First-principles data

1. wolframite InTaO4 [P2/c]: G0W0 with the Bethe-Salpeter equation (from r2SCAN) lowest direct exciton energy (G0W0+BSE) 5.26 eV, calculated excitonic binding energy entering the optical bandgap 0.66 eV